Computed values

Formula & Space group & System & Functional & Formation energy with Fermi level in mid gap [eV] \\
\hline
orthorhombic silver bismuth oxide (Ag2BiO3) & Pnn2 & nitrogen-for-oxygen substitution (N_O), site 4c at 0.2 0.82 0.82, in equilibrium with the phases into which the crystal would decompose & r2SCAN with HSE06 band edges & 4.47 \\